Task: estimate the PET-MAD corrected by r2SCAN, by thermodynamic integration result for Zr₃ZnN (Cmcm).
Answer: ΔH_fus (DFT-corrected potential) 148.5 kJ/mol, relative volume change upon melting from a DFT-corrected interatomic potential 5.4 % and temperature of fusion (T_fus) 2063 K

Q: What does PET-MAD corrected by r2SCAN, by thermodynamic integration give for tetragonal lutetium digermanate (Lu2Ge2O7)?
A: The ΔH_fus (DFT-corrected potential) is 156 kJ/mol, the relative volume change upon melting from a DFT-corrected interatomic potential is 4.3 % and the temperature of fusion (T_fus) is 1894 K.

Task: estimate the PET-OMat corrected by r2SCAN, by thermodynamic integration result for Tb₂Mo₃Si₄ (P2₁/c).
Answer: ΔH_fus (DFT-corrected potential) 402.3 kJ/mol, relative volume change upon melting from a DFT-corrected interatomic potential 12.1 % and temperature of fusion (T_fus) 2179 K